First-principles data

- Sc5Ag4Cd (space group P4/mmm): r2SCAN-L DOS within ~0.2 eV of E_F 0.859 states/eV per atom
- V2Nb3N5 (space group P-6m2), on the lattice of Ta2Nb3N5: PBEsol DOS within ~0.2 eV of E_F 0.164 states/eV per atom